crystal, space group, functional, density of states at the Fermi level with spin-orbit coupling [per eV per atom]
HfPdAg, Cmcm, r²SCAN, 0.31